First-principles data

Crystal	Symmetry	Method	Result
MoFe4Al3 intermetallic	P4/mmm, No. 123	r2SCAN	unit-cell volume (Z = 1) 102.6 Å³
scandium gallium nitride (ScGa5N6)	Cm, No. 8	GFN1-xTB (tight binding)	unit-cell volume (Z = 2) 296.3 Å³
calcium copper oxide (CaCu2O4)	Pbcm, No. 57	HSE06	unit-cell volume 323.1 Å³; number of formula units Z 4
Nb3W3AlSn intermetallic	R3, No. 146	MS-PBEl	unit-cell volume (hexagonal axes, Z = 3) 403.9 Å³